Computed values

With r²SCAN with HSE06 band edges, we obtain for a substitutional F impurity at the S site in rhombohedral ordered Mg0.5Zn0.5Se0.5S0.5 [#160] (remark: further charges may be stable) a zero-phonon energy for hole capture at a centre of charge -1 of 2.41 eV, a lattice relaxation energy for hole capture by the -1 charge state of 0.98 eV, a mean energy of the phonons coupled to hole capture by a centre of charge -1 of 27 meV, a lower limit of the Huang-Rhys parameter for hole capture at q = -1 of 36.8, a classical NMP hole-capture barrier (initial charge state -1) of 0.53 eV and a peak emission energy Eem for hole capture at charge -1 (if radiative) of 1.43 eV.

With HSE06, we obtain for a substitutional C impurity at the N site in monoclinic ordered Sc0.125Ga0.875N [#8] (at (0.69, 0, 0.0), Wyckoff 2a) (remark: further charges may be stable) a 0–0 transition energy for electron capture starting from charge state 0 of 2.38 eV, a relaxation energy for electron capture in charge state 0 of 0.57 eV, a ⟨ħω⟩ (e⁻ capture, initial q = 0) of 60 meV, a lower bound on the HR factor for electron capture at charge 0 of 9.5, a classical barrier for nonradiative electron capture in the 0 charge state of 1.43 eV and an emission maximum assuming radiative electron capture by a center of charge 0 of 1.81 eV.

With r²SCAN+rVV10 with HSE06 band edges, we obtain for a missing Al atom in rhombohedral CdAlAsSe [#160] (remark: further charges may be stable) a zero-phonon energy for hole capture at a centre of charge -1 of 1.01 eV, a lattice relaxation energy for hole capture by the -1 charge state of 0.46 eV, a peak emission energy Eem for hole capture at charge -1 (if radiative) of 0.55 eV and a spectral width of the emission at T = 300 K (h⁺ capture, initial q = -1) of 0.37 eV.

Calculations on B on Al's site in Ba3Al(BO3)3 [R-3] (site 3a at 0 0 0) with r²SCAN with HSE06 band edges (remark: further charges may be stable) yield a zero-phonon energy for hole capture at a centre of charge -1 of 5.25 eV, a lattice relaxation energy for hole capture by the -1 charge state of 1.77 eV, a mean energy of the phonons coupled to hole capture by a centre of charge -1 of 98 meV, a lower limit of the Huang-Rhys parameter for hole capture at q = -1 of 18.0, a classical NMP hole-capture barrier (initial charge state -1) of 1.72 eV and a peak emission energy Eem for hole capture at charge -1 (if radiative) of 3.48 eV.

Calculations on H in an interstitial position in rhombohedral Rb2Cd(SeO3)2 [#166] with r²SCAN with HSE06 band edges (remark: further charges may be stable) yield a zero-phonon energy for hole capture at a centre of charge -1 of 3.33 eV, a lattice relaxation energy for hole capture by the -1 charge state of 0.99 eV, a mean energy of the phonons coupled to hole capture by a centre of charge -1 of 64 meV, a classical NMP hole-capture barrier (initial charge state -1) of 1.38 eV, a peak emission energy Eem for hole capture at charge -1 (if radiative) of 2.34 eV and a spectral width of the emission at T = 300 K (h⁺ capture, initial q = -1) of 0.65 eV.

Calculations on a substitutional F impurity at the Te site in orthorhombic ordered Mg0.5Cd0.5Te [#26] (at (0, 0.16, 0.63), Wyckoff 2a) with r²SCAN+rVV10 with HSE06 band edges yield a 0–0 transition energy for electron capture starting from charge state 0 of 1.28 eV, a relaxation energy for electron capture in charge state 0 of 1.23 eV, a ⟨ħω⟩ (e⁻ capture, initial q = 0) of 9 meV, a lower bound on the HR factor for electron capture at charge 0 of 132.7 and a classical barrier for nonradiative electron capture in the 0 charge state of 0.00 eV.

Calculations on a missing N atom in cubic strontium nitride fluoride (Sr2NF) [#227] with r²SCAN with HSE06 band edges yield a zero-phonon energy for hole capture at a centre of charge +1 of 1.31 eV, a lattice relaxation energy for hole capture by the +1 charge state of 0.51 eV, a mean energy of the phonons coupled to hole capture by a centre of charge +1 of 39 meV, a lower limit of the Huang-Rhys parameter for hole capture at q = +1 of 13.0, a classical NMP hole-capture barrier (initial charge state +1) of 0.32 eV and a peak emission energy Eem for hole capture at charge +1 (if radiative) of 0.80 eV.

Calculations on a Hf-on-Si antisite defect in hexagonal BaHfSi3O9 [#188] with r²SCAN with HSE06 band edges yield a 0–0 transition energy for electron capture starting from charge state +1 of 5.53 eV, a relaxation energy for electron capture in charge state +1 of 1.47 eV, a ⟨ħω⟩ (e⁻ capture, initial q = +1) of 67 meV, a lower bound on the HR factor for electron capture at charge +1 of 21.7, a classical barrier for nonradiative electron capture in the +1 charge state of 2.82 eV and an emission maximum assuming radiative electron capture by a center of charge +1 of 4.06 eV.

Calculations on a substitutional F impurity at the Se site in orthorhombic TbErAg2Se4 (terbium erbium silver selenide) [#35] (Wyckoff 4d, x = 0.2, y = 0, z = 0.72) with r²SCAN with HSE06 band edges (remark: further charges may be stable) yield a zero-phonon energy for hole capture at a centre of charge -1 of 1.63 eV, a lattice relaxation energy for hole capture by the -1 charge state of 0.44 eV, a mean energy of the phonons coupled to hole capture by a centre of charge -1 of 19 meV, a lower limit of the Huang-Rhys parameter for hole capture at q = -1 of 23.3, a classical NMP hole-capture barrier (initial charge state -1) of 0.79 eV and a peak emission energy Eem for hole capture at charge -1 (if radiative) of 1.18 eV.

With r²SCAN with HSE06 band edges, we obtain for Bi vacancy in Bi12GeO20 [I23] (remark: further charges may be stable) a 0–0 transition energy for electron capture starting from charge state +1 of 2.43 eV, a relaxation energy for electron capture in charge state +1 of 1.39 eV, a ⟨ħω⟩ (e⁻ capture, initial q = +1) of 83 meV, a classical barrier for nonradiative electron capture in the +1 charge state of 0.19 eV, an emission maximum assuming radiative electron capture by a center of charge +1 of 1.04 eV and a FWHM at 300 K of the luminescence from electron capture by a centre of charge +1 of 0.83 eV.

With r²SCAN with HSE06 band edges, we obtain for interstitial Be in tetragonal beryllia (BeO) [#136] (remark: further charges may be stable) a zero-phonon energy for hole capture at a centre of charge +1 of 6.73 eV, a lattice relaxation energy for hole capture by the +1 charge state of 2.36 eV, a mean energy of the phonons coupled to hole capture by a centre of charge +1 of 95 meV, a lower limit of the Huang-Rhys parameter for hole capture at q = +1 of 24.8, a classical NMP hole-capture barrier (initial charge state +1) of 2.03 eV and a peak emission energy Eem for hole capture at charge +1 (if radiative) of 4.38 eV.

With r²SCAN with HSE06 band edges, we obtain for a missing Sr atom in monoclinic SrCa5O6 (strontium calcium oxide) [#12] a 0–0 transition energy for electron capture starting from charge state -1 of 3.81 eV, a relaxation energy for electron capture in charge state -1 of 0.91 eV, a ⟨ħω⟩ (e⁻ capture, initial q = -1) of 50 meV, a lower bound on the HR factor for electron capture at charge -1 of 18.3, a classical barrier for nonradiative electron capture in the -1 charge state of 2.30 eV and an emission maximum assuming radiative electron capture by a center of charge -1 of 2.90 eV.

Calculations on H in an interstitial position in triclinic lithium ditungstate (Li2W2O7) [#2] with r²SCAN with HSE06 band edges yield a zero-phonon energy for hole capture at a centre of charge 0 of 3.75 eV, a lattice relaxation energy for hole capture by the 0 charge state of 1.27 eV, a peak emission energy Eem for hole capture at charge 0 (if radiative) of 2.48 eV and a spectral width of the emission at T = 300 K (h⁺ capture, initial q = 0) of 0.75 eV.

Calculations on a substitutional Na impurity at the Ba site in baryte (barium sulphate) with r²SCAN with HSE06 band edges (remark: further charges may be stable) yield a 0–0 transition energy for electron capture starting from charge state 0 of 6.43 eV, a relaxation energy for electron capture in charge state 0 of 1.51 eV, a ⟨ħω⟩ (e⁻ capture, initial q = 0) of 75 meV, a classical barrier for nonradiative electron capture in the 0 charge state of 3.99 eV, an emission maximum assuming radiative electron capture by a center of charge 0 of 4.91 eV and a FWHM at 300 K of the luminescence from electron capture by a centre of charge 0 of 0.84 eV.

With DD-RSH-CAM, we obtain for a substitutional Sn impurity at the Ti site in rhombohedral ordered PbZr0.5Ti0.5O3 [#160] a 0–0 transition energy for electron capture starting from charge state +1 of 4.15 eV, a relaxation energy for electron capture in charge state +1 of 0.91 eV, a ⟨ħω⟩ (e⁻ capture, initial q = +1) of 46 meV, a lower bound on the HR factor for electron capture at charge +1 of 19.9, a classical barrier for nonradiative electron capture in the +1 charge state of 2.87 eV and an emission maximum assuming radiative electron capture by a center of charge +1 of 3.24 eV.

With r²SCAN with HSE06 band edges, we obtain for a missing Ge atom in monoclinic Sr5Ge2N6 [#15] a zero-phonon energy for hole capture at a centre of charge -1 of 2.01 eV, a lattice relaxation energy for hole capture by the -1 charge state of 1.08 eV, a peak emission energy Eem for hole capture at charge -1 (if radiative) of 0.92 eV and a spectral width of the emission at T = 300 K (h⁺ capture, initial q = -1) of 0.66 eV.

Calculations on a substitutional Cr impurity at the Te site in trigonal SrGeTeO6 [#149] with r²SCAN with HSE06 band edges (remark: further charges may be stable) yield a zero-phonon energy for hole capture at a centre of charge -1 of 2.60 eV, a lattice relaxation energy for hole capture by the -1 charge state of 0.83 eV, a mean energy of the phonons coupled to hole capture by a centre of charge -1 of 67 meV, a lower limit of the Huang-Rhys parameter for hole capture at q = -1 of 12.3, a classical NMP hole-capture barrier (initial charge state -1) of 0.94 eV and a peak emission energy Eem for hole capture at charge -1 (if radiative) of 1.77 eV.

Calculations on a substitutional N impurity at the O site in monoclinic LiC2O2 [#12] (Wyckoff site 4h, x = 0, y = 0.26, z = 0.5) with r²SCAN with HSE06 band edges yield a zero-phonon energy for hole capture at a centre of charge -1 of 2.65 eV, a lattice relaxation energy for hole capture by the -1 charge state of 0.69 eV, a mean energy of the phonons coupled to hole capture by a centre of charge -1 of 108 meV, a lower limit of the Huang-Rhys parameter for hole capture at q = -1 of 6.3, a classical NMP hole-capture barrier (initial charge state -1) of 1.40 eV and a peak emission energy Eem for hole capture at charge -1 (if radiative) of 1.96 eV.

Calculations on interstitial Zr in monoclinic zirconium oxide with r²SCAN with HSE06 band edges (remark: further charges may be stable) yield a zero-phonon energy for hole capture at a centre of charge +3 of 2.86 eV, a lattice relaxation energy for hole capture by the +3 charge state of 0.81 eV, a peak emission energy Eem for hole capture at charge +3 (if radiative) of 2.05 eV and a spectral width of the emission at T = 300 K (h⁺ capture, initial q = +3) of 0.60 eV.

Calculations on a Te-on-In antisite defect in triclinic Rb2In2(Te4O10)(TeO3)2 [#2] (Wyckoff 1f, x = 0.5, y = 0, z = 0.5) with r²SCAN with HSE06 band edges (remark: further charges may be stable) yield a 0–0 transition energy for electron capture starting from charge state +3 of 2.59 eV, a relaxation energy for electron capture in charge state +3 of 1.18 eV, a ⟨ħω⟩ (e⁻ capture, initial q = +3) of 60 meV, a lower bound on the HR factor for electron capture at charge +3 of 19.9, a classical barrier for nonradiative electron capture in the +3 charge state of 0.42 eV and an emission maximum assuming radiative electron capture by a center of charge +3 of 1.41 eV.

With r²SCAN with HSE06 band edges, we obtain for interstitial S in trigonal AgScS2 (silver scandium sulfide) [#164] a zero-phonon energy for hole capture at a centre of charge -2 of 1.27 eV and a lattice relaxation energy for hole capture by the -2 charge state of 1.04 eV.

Calculations on Al on B's site in CaAlO(BO3) [Ccc2] with r²SCAN with HSE06 band edges yield a 0–0 transition energy for electron capture starting from charge state +1 of 5.08 eV, a relaxation energy for electron capture in charge state +1 of 1.39 eV, a ⟨ħω⟩ (e⁻ capture, initial q = +1) of 71 meV, a lower bound on the HR factor for electron capture at charge +1 of 19.5, a classical barrier for nonradiative electron capture in the +1 charge state of 2.46 eV and an emission maximum assuming radiative electron capture by a center of charge +1 of 3.70 eV.

With r²SCAN with HSE06 band edges, we obtain for B on N's site in Sr3BN3 [P4/mmm] (site 2g at 0 0 0.34) (remark: further charges may be stable) a zero-phonon energy for hole capture at a centre of charge -2 of 0.84 eV, a lattice relaxation energy for hole capture by the -2 charge state of 0.44 eV, a mean energy of the phonons coupled to hole capture by a centre of charge -2 of 76 meV, a lower limit of the Huang-Rhys parameter for hole capture at q = -2 of 5.9 and a classical NMP hole-capture barrier (initial charge state -2) of 0.09 eV.

With r²SCAN+rVV10 with HSE06 band edges, we obtain for interstitial Ga in orthorhombic InGaS3 (indium gallium sulfide) [#36] (remark: further charges may be stable) a 0–0 transition energy for electron capture starting from charge state +2 of 1.50 eV, a relaxation energy for electron capture in charge state +2 of 0.34 eV, a ⟨ħω⟩ (e⁻ capture, initial q = +2) of 29 meV, a lower bound on the HR factor for electron capture at charge +2 of 11.6, a classical barrier for nonradiative electron capture in the +2 charge state of 1.00 eV and an emission maximum assuming radiative electron capture by a center of charge +2 of 1.16 eV.

Calculations on O vacancy in Hf3GeO8 [I-42m] (site 8i at 0.21 0.21 0.41) with r²SCAN with HSE06 band edges yield a zero-phonon energy for hole capture at a centre of charge +1 of 3.32 eV, a lattice relaxation energy for hole capture by the +1 charge state of 2.30 eV, a mean energy of the phonons coupled to hole capture by a centre of charge +1 of 33 meV, a lower limit of the Huang-Rhys parameter for hole capture at q = +1 of 70.7, a classical NMP hole-capture barrier (initial charge state +1) of 0.11 eV and a peak emission energy Eem for hole capture at charge +1 (if radiative) of 1.02 eV.

With r²SCAN+rVV10 with HSE06 band edges, we obtain for a Zn-on-Tm antisite defect in orthorhombic CsTmZnSe3 (cesium thulium zinc selenide) [#63] a 0–0 transition energy for electron capture starting from charge state 0 of 2.22 eV, a relaxation energy for electron capture in charge state 0 of 0.80 eV, a ⟨ħω⟩ (e⁻ capture, initial q = 0) of 16 meV, a lower bound on the HR factor for electron capture at charge 0 of 48.6, a classical barrier for nonradiative electron capture in the 0 charge state of 0.63 eV and an emission maximum assuming radiative electron capture by a center of charge 0 of 1.42 eV.

With r²SCAN with HSE06 band edges, we obtain for a missing N atom in monoclinic Hf3O3N2 [#8] (at (0.82, 0, 0.06), Wyckoff 2a) (remark: further charges may be stable) a zero-phonon energy for hole capture at a centre of charge +1 of 2.39 eV, a mean energy of the phonons coupled to hole capture by a centre of charge +1 of 51 meV and a peak emission energy Eem for hole capture at charge +1 (if radiative) of 1.66 eV.

Calculations on Mo on V's site in Mg2V2O7 [P-1] (site 2i at 0.46 0.15 0.36) with r²SCAN with HSE06 band edges (remark: further charges may be stable) yield a zero-phonon energy for hole capture at a centre of charge 0 of 3.14 eV, a lattice relaxation energy for hole capture by the 0 charge state of 0.63 eV, a mean energy of the phonons coupled to hole capture by a centre of charge 0 of 84 meV and a peak emission energy Eem for hole capture at charge 0 (if radiative) of 2.51 eV.

Calculations on a missing C atom in monoclinic C20H4F10O6 [#14] (atomic position 4e: 0.33, 0.7, 0.42) with r²SCAN+rVV10 with HSE06 band edges yield a zero-phonon energy for hole capture at a centre of charge -1 of 3.50 eV, a lattice relaxation energy for hole capture by the -1 charge state of 1.82 eV, a mean energy of the phonons coupled to hole capture by a centre of charge -1 of 65 meV, a classical NMP hole-capture barrier (initial charge state -1) of 0.39 eV, a peak emission energy Eem for hole capture at charge -1 (if radiative) of 1.68 eV and a spectral width of the emission at T = 300 K (h⁺ capture, initial q = -1) of 0.88 eV.

Calculations on a substitutional C impurity at the O site in β-magnesium sulphate (on the 8d position, fractional coordinates 0.12, 0.07, 0.34) with r²SCAN with HSE06 band edges yield a 0–0 transition energy for electron capture starting from charge state +1 of 4.36 eV, a relaxation energy for electron capture in charge state +1 of 1.38 eV, a ⟨ħω⟩ (e⁻ capture, initial q = +1) of 105 meV, a lower bound on the HR factor for electron capture at charge +1 of 13.2, a classical barrier for nonradiative electron capture in the +1 charge state of 1.60 eV and an emission maximum assuming radiative electron capture by a center of charge +1 of 2.98 eV.

Calculations on Cu on Ga's site in zinc-blende GaAs [F-43m] with DD-RSH-CAM (remark: further charges may be stable) yield a zero-phonon energy for hole capture at a centre of charge -2 of 0.86 eV, a lattice relaxation energy for hole capture by the -2 charge state of 0.24 eV, a mean energy of the phonons coupled to hole capture by a centre of charge -2 of 17 meV, a lower limit of the Huang-Rhys parameter for hole capture at q = -2 of 13.8, a classical NMP hole-capture barrier (initial charge state -2) of 0.40 eV and a peak emission energy Eem for hole capture at charge -2 (if radiative) of 0.62 eV.

With r²SCAN+rVV10 with HSE06 band edges, we obtain for a substitutional Si impurity at the N site in monoclinic C12H16CaK2N12O16 [#12] (on the 8j site with fractional coordinates 0.1, 0.27, 0.59) (remark: further charges may be stable) a zero-phonon energy for hole capture at a centre of charge -1 of 3.74 eV, a lattice relaxation energy for hole capture by the -1 charge state of 0.95 eV, a mean energy of the phonons coupled to hole capture by a centre of charge -1 of 117 meV, a classical NMP hole-capture barrier (initial charge state -1) of 2.04 eV, a peak emission energy Eem for hole capture at charge -1 (if radiative) of 2.79 eV and a spectral width of the emission at T = 300 K (h⁺ capture, initial q = -1) of 0.79 eV.